intermetallic Ba2Mg3Ga (space group R-3m) / r2SCAN / wavelength of the reflectance dip 430 nm / reflectance R(λ_dip) 49 %
scandium hafnium silicide (ScHfSi4) (space group Amm2) / r2SCAN / wavelength of the reflectance dip 410 nm / reflectance R(λ_dip) 49 %
intermetallic ZrTa4Nb5 (space group P4/mmm) / r2SCAN / wavelength of the reflectance dip 550 nm / reflectance R(λ_dip) 44 %
calcium copper gallium germanide (Ca3CuGa3Ge2) (space group P-62m) / r2SCAN / wavelength of the reflectance dip 700 nm / reflectance R(λ_dip) 51 %
Y2RhIrGa (space group Imm2) / r2SCAN / wavelength of the reflectance dip 520 nm / reflectance R(λ_dip) 41 %
VCoCuAl (space group F-43m) / r2SCAN / wavelength of the reflectance dip 630 nm / reflectance R(λ_dip) 46 %
yttrium copper silicide (Y2CuSi3) (space group Fmmm) / r2SCAN / wavelength of the reflectance dip 430 nm / reflectance R(λ_dip) 42 %
intermetallic Ca3MgAu2 (space group Immm) / r2SCAN / wavelength of the reflectance dip 720 nm / reflectance R(λ_dip) 65 %
intermetallic VFeCoZn (space group F-43m) / r2SCAN / wavelength of the reflectance dip 620 nm / reflectance R(λ_dip) 54 %
aluminum chromium sulfide (AlCr2S4) (space group Fd-3m) / r2SCAN / wavelength of the reflectance dip 410 nm / reflectance R(λ_dip) 19 %
CsZn3F9 (space group P6/mmm) / r2SCAN / wavelength of the reflectance dip 680 nm / reflectance R(λ_dip) 27 %
calcium copper silicide (Ca2CuSi) (space group R3m) / r2SCAN+rVV10 / wavelength of the reflectance dip 480 nm / reflectance R(λ_dip) 38 %
AuC2Nb4Si (space group P-6m2) / r2SCAN / wavelength of the reflectance dip 440 nm / reflectance R(λ_dip) 47 %
calcium gallium nitride (Ca4Ga2N) (space group I4_1/amd) / r2SCAN / wavelength of the reflectance dip 450 nm / reflectance R(λ_dip) 44 %
Sr3Ag2Sn4 (space group C2/m) / r2SCAN / wavelength of the reflectance dip 660 nm / reflectance R(λ_dip) 41 %
Sc3PTe2 (space group C2/c) / r2SCAN / wavelength of the reflectance dip 650 nm / reflectance R(λ_dip) 23 %
ZrSi2 (space group P6222) / r2SCAN / wavelength of the reflectance dip 470 nm / reflectance R(λ_dip) 50 %
calcium silver bismuth antimonide (CaAg2BiSb) (space group P4/nmm) / r2SCAN+rVV10 / wavelength of the reflectance dip 740 nm / reflectance R(λ_dip) 39 %
intermetallic WCrIr6 (space group P-6m2) / r2SCAN / wavelength of the reflectance dip 690 nm / reflectance R(λ_dip) 57 %
intermetallic VCrMnAl (space group F-43m) / r2SCAN / wavelength of the reflectance dip 580 nm / reflectance R(λ_dip) 46 %
intermetallic NbNi6Ga (space group P-6m2) / r2SCAN / wavelength of the reflectance dip 460 nm / reflectance R(λ_dip) 60 %
scandium nickel palladium silicide (ScNiPdSi3) (space group I4/mmm) / r2SCAN / wavelength of the reflectance dip 470 nm / reflectance R(λ_dip) 45 %
intermetallic LaRhAl6 (space group P4/mmm) / r2SCAN / wavelength of the reflectance dip 480 nm / reflectance R(λ_dip) 53 %
intermetallic Li5Hg3 (space group Cmmm) / r2SCAN / wavelength of the reflectance dip 700 nm / reflectance R(λ_dip) 82 %
Y2NiAu3Al4 (space group P-4m2) / r2SCAN / wavelength of the reflectance dip 390 nm / reflectance R(λ_dip) 38 %
ytterbium beryllium silicide (YbBe2Si2) (space group P4/nmm) / r2SCAN / wavelength of the reflectance dip 440 nm / reflectance R(λ_dip) 45 %
hafnium aluminum nitride (Hf6Al2N) (space group Fm-3m) / r2SCAN / wavelength of the reflectance dip 500 nm / reflectance R(λ_dip) 44 %
MoNiRu2 (space group P4/mmm) / r2SCAN / wavelength of the reflectance dip 510 nm / reflectance R(λ_dip) 69 %
NbRhPdPt (space group I-4m2) / r2SCAN / wavelength of the reflectance dip 660 nm / reflectance R(λ_dip) 53 %
intermetallic Ca2AgZn3Sn4 (space group P-4m2) / r2SCAN / wavelength of the reflectance dip 570 nm / reflectance R(λ_dip) 51 %
intermetallic Sr2CuZn4Ga3 (space group P-4m2) / r2SCAN / wavelength of the reflectance dip 600 nm / reflectance R(λ_dip) 61 %
intermetallic Ta6NiRh5 (space group Immm) / r2SCAN / wavelength of the reflectance dip 690 nm / reflectance R(λ_dip) 55 %